Within HSE06, a Cr atom occupying a Cu lattice site in chalcopyrite AlCuTe2 (1 out of 8) (remark: doubtful: it includes the strain energy of another functional's geometry) is found to have a substitution energy of 0.3 eV.

Ga4CuRh3Y2 in P-4m2, no. 115 was studied in r2SCAN, where its mean Bader charge (Y) equals 1.78 e, its mean Bader charge (Rh) equals -1.24 e, its mean Bader charge (Cu) equals -0.22 e and its mean Bader charge (Ga) equals 0.09 e.

Pt2FeMg in P4/mmm, no. 123 was studied in r2SCAN, where its resistivity times mean free path along worst axis equals 38.5 ×10⁻¹⁶ Ω m².

TaTl2KSe4 in I-42m, no. 121 was studied in r2SCAN+rVV10, where its electrons per atom (filled shells, Se 4p) equals 4.6 and its band centre from the valence band top (filled shells, Se 4p) equals -1.64 eV.

Within HSE06, SnIn2CdBr6 in P4mm, no. 99 is found to have a calculated least direct gap of 2.58 eV, a calculated band gap with spin-orbit coupling of 1.63 eV and a calculated least direct gap with spin-orbit coupling of 2.51 eV.

Al3GaSbAs3 in R3m, no. 160 was studied in SevenNet-l3i5 (machine-learned potential), where its volume equals 25 Å³/atom.

P63/mmc Mo2GaC(0001) on F-43m BAs(110) was studied in r2SCAN+rVV10 (remark: this method failed a lab check: work of separation), where its work of separation equals 3.45 J/m².

Within r2SCAN, a substitutionally disordered alloy of Cu2Hg0.25Co0.75GeS4 in I-42m, no. 121 is found to have a mean nearest neighbour distances (Hg–S) of 2.54 Å and a mean nearest neighbour distances (Co–S) of 2.30 Å.